| Formula | Space group | Theory | Cell volume V (16 atoms) [Å³] | Volume per atom [Å³] |
|---|---|---|---|---|
| GaPtNiMn | No. 216 | DFT (r2SCAN) | 216.8 | 13.55 |